compound & symmetry & system & theory & remark & result \\
\hline
rhombohedral C & R-3m, no. 166 & hole carriers & r2SCAN+SOC & The undoped crystal's own electrons and holes change the coefficient by 10 μV/K or more up to 10²⁰ per cm³ at 300 K, up to 10²⁰ at 600 K and up to 10²⁰ at 900 K, and the second set's often at heavier doping and lower temperature too. Those values, of which some even have their sign reversed, hang on the overlap, and on giving electrons and holes the same relaxation time. r2SCAN can close a real gap. HSE06 gives these bands no gap & thermoelectric power (TEP) at 300 K with doping of 1e+18 per cubic centimetre -3 μV K⁻¹; thermoelectric power (TEP) at 300 K with doping of 1e+19 per cubic centimetre 7 μV K⁻¹; thermoelectric power (TEP) at 300 K with doping of 1e+20 per cubic centimetre 58 μV K⁻¹; thermoelectric power (TEP) at 300 K with doping of 1e+21 per cubic centimetre 18 μV K⁻¹ \\
4H-SiC & P63mc & P on C's site next to Sc on Si's site & HSE06 & shallow levels aren't counted & highest stable charge state q$_{max}$ 1 e; lowest stable charge state 0 e \\
hexagonal HfPdIn & P-62c, no. 190 & - & r²SCAN & - & worst-axis resistivity scaling figure of merit ρ$_0$ × λ 100 ×10⁻¹⁶ Ω m² \\
rhombohedral Zr(SeO$_3$)$_2$ & R-3, no. 148 & - & r2SCAN+rVV10 & - & calculated min. direct gap 4.56 eV \\
C14H18CoN12O8 & P-1 & - & HSE06 & - & calculated min. direct gap 3.24 eV \\
CuC4N2H4Cl2 & C2/m & - & r2SCAN+rVV10 & - & average Bader volume of Cu 10.5 Å³; average Bader volume of C 9.2 Å³; average Bader volume of N 11.9 Å³; average Bader volume of H 4.8 Å³; average Bader volume of Cl 27.7 Å³ \\
monoclinic RbLaPd$_2$H$_6$ & C2/c, no. 15 & - & r2SCAN shifted to the HSE06 gap & - & calculated energy difference ΔE (absorption onset minus band gap) 0.03 eV; absorption threshold for vertical transitions at α = 10 μm⁻¹ 1.71 eV; direct-transition absorption coefficient α(589 nm) 24 per μm; ideal PCE at 0.5 μm absorber thickness (direct transitions only) 31.0 % \\
tetragonal CuFeAlS$_4$ & P4$_1$22, no. 91 & - & r²SCAN & - & modulus of rigidity (G) 47.5 GPa; Young's modulus (Y) 122 GPa; Poisson ratio (ν) 0.29; calculated density 3.93 g/cm3; bulk modulus B 95.9 GPa; A$_U$ 0.18 \\
trigonal Ba$_6$RhPtAg & P-31c, no. 163 & - & r²SCAN & - & n(Ag 4d) per atom summed over filled states 9.9; silver 4d band centre (filled states only, Fermi level at zero) -4.90 eV \\
tetragonal SrAg$_2$O$_2$ & I4$_1$/amd, no. 141 & - & r²SCAN & - & calculated density 6.68 g/cm3 \\
monoclinic MnVI$_4$ & P2/m, no. 10 & - & r2SCAN+U+rVV10 & - & magnetic moment per atom 0.00 μB/atom \\
Sr2InVO6 & Fm-3m & - & r²SCAN & - & highest O NQR frequency 0.924 MHz \\